First-principles data

Sn2InCa2 (space group P4/mbm) | DFT-r2SCAN | electrons per atom (filled shells, In 5s) 1.3 | band centre from the Fermi level (filled shells, In 5s) -5.53 eV | electrons per atom (filled shells, In 5p) 2.4 | band centre from the Fermi level (filled shells, In 5p) -2.64 eV | electrons per atom (filled shells, Sn 5s) 1.5 | band centre from the Fermi level (filled shells, Sn 5s) -7.38 eV
MnS2 (space group P2_1/c) | DFT-r2SCAN | electrons per atom (filled shells, Mn 3d) 5.9 | band centre from the valence band top (filled shells, Mn 3d) -1.64 eV | electrons per atom (filled shells, S 3p) 4.3 | band centre from the valence band top (filled shells, S 3p) -4.70 eV
YCuGa2Al (space group I-4m2) | DFT-r2SCAN | electrons per atom (filled shells, Y 4d) 2.1 | band centre from the Fermi level (filled shells, Y 4d) -2.46 eV | electrons per atom (filled shells, Cu 3d) 9.7 | band centre from the Fermi level (filled shells, Cu 3d) -3.49 eV | electrons per atom (filled shells, Ga 4s) 1.0 | band centre from the Fermi level (filled shells, Ga 4s) -7.45 eV
UNiKS4 (space group P2_1/m) | DFT-r2SCAN | electrons per atom (filled shells, K 3p) 6.0 | band centre from the Fermi level (filled shells, K 3p) -13.74 eV | electrons per atom (filled shells, Ni 3d) 8.5 | band centre from the Fermi level (filled shells, Ni 3d) -2.65 eV | electrons per atom (filled shells, U 6d) 2.5 | electrons per atom (filled shells, U 5f) 2.8
Al2PtTi3C (space group Fd-3m) | DFT-r2SCAN | electrons per atom (filled shells, C 2p) 3.4 | band centre from the Fermi level (filled shells, C 2p) -3.23 eV
C14H9N3O3 (space group P2_1) | r2SCAN+rVV10 | electrons per atom (filled shells, C 2p) 2.7 | band centre from the valence band top (filled shells, C 2p) -4.80 eV | electrons per atom (filled shells, H 1s) 0.7 | band centre from the valence band top (filled shells, H 1s) -5.64 eV | electrons per atom (filled shells, O 2p) 4.3 | band centre from the valence band top (filled shells, O 2p) -4.13 eV
Be2Am2GeO7 (space group P-421m) | DFT-r2SCAN | electrons per atom (filled shells, Am 6d) 1.1 | band centre from the valence band top (filled shells, Am 6d) -4.40 eV | electrons per atom (filled shells, Am 5f) 6.2 | band centre from the valence band top (filled shells, Am 5f) -0.55 eV | electrons per atom (filled shells, Ge 4s) 0.5 | band centre from the valence band top (filled shells, Ge 4s) -9.19 eV
KCdPdCl6 (space group C2) | r2SCAN+rVV10 | electrons per atom (filled shells, K 3p) 6.0 | band centre from the valence band top (filled shells, K 3p) -12.18 eV | electrons per atom (filled shells, Cd 4d) 10 | band centre from the valence band top (filled shells, Cd 4d) -7.31 eV | electrons per atom (filled shells, Pd 4d) 8.4 | band centre from the valence band top (filled shells, Pd 4d) -3.25 eV